SrBe3O4 (P-62c, No. 190)
functional: HSEsol
unit cell volume (Z = 2): 158.9 Å³

geikielite (MgTiO3) (R-3)
functional: LDA
unit cell volume (hexagonal axes): 296.4 Å³
number of formula units Z: 6

Tl2MnGeTe4 (I-42m, No. 121)
functional: r2SCAN
conventional cell volume (Z = 2): 514.6 Å³

Hg4SSe2Te (I-42m)
functional: HISS+SOC
volume of the conventional unit cell (16 atoms): 462.7 Å³

Tl2RuCl2Br4 (C2/m, No. 12)
functional: r2SCAN
volume of the conventional unit cell: 523.1 Å³
number of atoms in the cell: 18

PtNiGeSi (P4mm, No. 99)
functional: r2SCAN+rVV10
volume of the unit cell: 55.04 Å³
number of atoms in the cell: 4

CaAg2In (P63/mmc, No. 194)
functional: PBEsol
unit cell volume: 175.8 Å³
number of atoms in the cell: 8
volume per atom: 21.98 Å³

As2S3 (C2/m, No. 12)
functional: rev-vdW-DF2
unit-cell volume (20 atoms): 423.4 Å³
volume per atom: 21.17 Å³

Nb2C2H (P63/mmc, No. 194)
functional: r2SCAN
unit cell volume (10 atoms): 94.50 Å³

Na4C4P3N (Pmm2, No. 25)
functional: PBEsol
unit cell volume (Z = 1): 231.8 Å³

ZrP2O6H2 (P-3m1)
functional: HSE06+D3(BJ)
unit-cell volume: 135.1 Å³
number of atoms in the cell: 11

Rb3Co2O5 (Ama2)
functional: r2SCAN+U
unit cell volume (40 atoms): 793.6 Å³
volume per atom: 19.84 Å³

CV2 (P-3m1, No. 164)
functional: r2SCAN
unit cell volume: 32.35 Å³
number of formula units Z: 1
volume per atom: 10.78 Å³

CaPbSO6 (P312, No. 149)
functional: vdW-DF2
unit cell volume: 120.5 Å³
number of atoms in the cell: 9

ordered Ge0.5Sn0.5O2 (Cmmm, No. 65)
functional: CHGNet 0.3.0+D3(BJ) (machine-learned potential)
cell volume (12 atoms): 131.5 Å³

WRu2Zn (Fm-3m, No. 225)
functional: SCAN
unit-cell volume (16 atoms): 222.1 Å³

ScInGaCoO6 (R3, No. 146)
functional: PBEsol
cell volume V (hexagonal axes): 314.5 Å³
number of formula units Z: 3

InGa5PAs5 (P1, No. 1)
functional: r2SCAN
unit cell volume: 278.2 Å³
number of atoms in the cell: 12

Sc3Ti2N5 (C2/m, No. 12)
functional: r2SCAN
unit cell volume (20 atoms): 210.0 Å³

Li3BiTe3 (R3c)
functional: LAK
volume of the conventional unit cell (hexagonal axes, 42 atoms): 1299 Å³

Ta2GaSi (P63/mmc, No. 194)
functional: PBEsol
conventional cell volume: 137.7 Å³
number of formula units Z: 2
volume per atom: 17.22 Å³

PtNi3Si4 (R3)
functional: PBE
unit cell volume (hexagonal axes, 24 atoms): 298.2 Å³

W2ReO9 (P4/mmm, No. 123)
functional: PET-OMat-S (machine-learned potential)
unit cell volume: 169.6 Å³
number of formula units Z: 1

Ti2TcIn (P4/mmm, No. 123)
functional: r2SCAN
volume of the conventional unit cell: 67.24 Å³
number of atoms in the cell: 4